First-principles data

Crystal	Space group	System	Method	Dimensionless electron–phonon coupling λ_el-ph	Electron MFP at 300 K [nm]
tantalum vanadium carbide (Ta3VC2)	Pm	-	r2SCAN meta-GGA	0.207	12.70
niobium tantalum tungsten silicide (NbTaW2Si2)	Fmm2	at the lattice parameters of HfTaW2Si2	DFT (PBEsol)	0.854	2.272